Computed values

With r2SCAN meta-GGA, we obtain for LuTaO4 (lutetium orthotantalate) (space group R-3m) a conventional cell volume (hexagonal axes) of 198.4 Å³ and a number of atoms in the cell of 18.
With r2SCAN+rVV10, we obtain for RuMn3TiP4 (space group C2/m) a cell volume of 483.8 Å³, a number of formula units Z of 4 and a volume per atom of 13.44 Å³.